Calculated properties

BEEF-vdW against the same mixture relaxed again run on orthorhombic SnZn3Se5 (#20), compare: mixture finished: formation energy from competing phases (BEEF-vdW) = 5 meV per atom